First-principles data

According to PET-OMat-S (machine-learned potential), ordered CoGe0.5Si0.5 in P21, monoclinic has a unit cell volume (8 atoms) of 93.35 Å³. According to r2SCANh, CdSn3GeTe3Se2 in P3m1, trigonal has a unit cell volume of 303.9 Å³, a number of formula units Z of 1 and a volume per atom of 30.39 Å³. According to TM, NbCo2 in Fd-3m, cubic has a unit-cell volume (Z = 8) of 296.1 Å³. At the DFT (r2SCAN) level, La2Pt4AgAl3 in P-4m2, tetragonal shows a unit cell volume of 198.0 Å³ and a number of formula units Z of 1.